First-principles data

| crystal | space group | method | volume of the conventional unit cell (60 atoms) [Å³] |
|---|---|---|---|
| Cu11Zn3GeS15 | #8 | DFT (r2SCAN) | 1074 |